First-principles data

crystal & symmetry & expt. & theory & remark & formation energy [eV atom⁻¹] \\
\hline
SrCrF$_{6}$ & No. 166 & - & PBEsol & - & -3.05 \\
SrPbIn$_{2}$I$_{6}$ & No. 146 & - & r2SCAN+rVV10 & - & -0.94 \\
Zr2Sn & P63/mmc & - & PET-OMat-S (machine-learned potential) & - & -0.47 \\
Hf$_{2}$SSe$_{3}$ & No. 6 & - & LDA & doubtful: it includes the strain energy of another functional's geometry & -1.41 \\
Ba$_{2}$AlAmO$_{5}$ & No. 4 & - & r2SCAN & - & -3.13 \\
Cu$_{2}$ZnVS$_{4}$ & No. 121 & - & PET-OMat-S (machine-learned potential) & - & -0.57 \\
PdPt$_{4}$Zn & No. 2 & - & r2SCAN & - & -0.22 \\
rutile-type osmium(IV) oxide & - & formation enthalpy -70.4 kcal/mol (298 K) & r2SCAN+rVV10, corrected for spin-orbit coupling & - & -1.11 \\
TaRu$_{3}$ & No. 221 & - & PET-OMat-S (machine-learned potential) & - & -0.18 \\
beta-yttrium tetrahydroborate & - & - & r2SCAN & - & -0.34 \\
Ba$_{3}$MoN$_{3}$ & No. 63 & - & HSE06 & doubtful: it includes the strain energy of another functional's geometry & -0.71 \\
Tc$_{2}$Si & No. 139 & - & r2SCAN & - & -0.43 \\
LiGdF4 & I41/a & - & r2SCANh & - & -4.04 \\
Ba$_{2}$As$_{3}$P$_{3}$ & No. 8 & - & PET-OMat-S (machine-learned potential) & - & -0.61 \\
Cs$_{2}$SnCl$_{4}$Br$_{2}$ & No. 12 & - & LDA & doubtful: it includes the strain energy of another functional's geometry & -1.64 \\
In$_{2}$GaP$_{2}$As & No. 44 & - & PBEsol & - & -0.23 \\
samarium digermanate & No. 12 & - & r2SCAN & - & -2.78 \\
Ca$_{2}$MgF$_{6}$ & No. 139 & - & rSCAN & doubtful: it includes the strain energy of another functional's geometry & -4.00 \\
Ba$_{2}$C$_{2}$Cl & No. 15 & - & SevenNet-0 (machine-learned potential) & - & -0.99 \\
BiInBr$_{6}$ & No. 5 & - & r2SCAN+rVV10 & - & -0.91 \\
CoIrGeSi$_{3}$ & No. 160 & - & r2SCAN & - & -0.35 \\
Ti6SiC4 & Cmcm & - & r2SCAN & - & -0.95 \\
V2Ni5Ir2 & P-1 & - & r2SCAN & - & -0.21 \\
Hg5S3Te2 & I-4m2 & - & PET-MAD-S 1.6 (machine-learned potential) & - & -0.20 \\